Sn3Pt12Cr [No. 123] by DFT (r2SCAN) -> density of states at the Fermi energy 0.76 per eV per atom
Y2Pt2Zn [Immm] by DFT (r2SCAN) -> density of states at the Fermi energy 0.56 per eV per atom
Cr4VHf [No. 216] by DFT (r2SCAN) -> density of states at the Fermi energy 0.57 per eV per atom
Ni3Cu2Se8 [No. 12] by DFT (r2SCAN) -> density of states at the Fermi energy 0.40 per eV per atom